At the HSE level, a (100)-oriented monoclinic Sc2GeO5 surface (C2/c, no. 15) (top layer O, then ScO, GeO, ScO, O, O, ScO, GeO, ScO, O, O and ScO, from the bulk band edges) shows a surface electron affinity of 1.47 eV.
At the HSE level, the (0001) surface of Ba3P2S8 (P-3m1) (ending in Ba over 3 S, from the bulk band edges) shows a surface electron affinity of 1.69 eV.
At the DFT-LDA level, a (010)-oriented monoclinic Sn2CaSe3 surface (C2/m, no. 12) (19.0 Å film) shows a surface electron affinity of 4.78 eV.
At the r²SCAN+U level, a (11-1)-oriented monoclinic ScNiSr3O6 surface (C2/c, no. 15) (top layer 2 Sr, then O, from the bulk band edges) shows a surface electron affinity of 2.23 eV.